1. Ni2ScYSb2 (Pm): r²SCAN bulk over shear modulus 1.56, longitudinal sound speed 5.30 km/s, transverse sound speed 3.12 km/s, mean sound speed 3.46 km/s, Debye temperature 379 K, minimum lattice thermal conductivity 0.87 W/(m K)
2. Ga2ZnMn (P4/mmm): r²SCAN computed band gap 0.0 eV
3. y-yttrium pyrosilicate, hydrogen interstitial (H_i): r2SCAN with HSE06 band edges transition level above valence band (+1/-1) 4.12 eV, transition level below conduction band (+1/-1) 2.95 eV
4. arsenic(III) chloride (R-3): HSE06+D3 (remark: without LO-TO splitting) highest zone-center phonon 413 cm⁻¹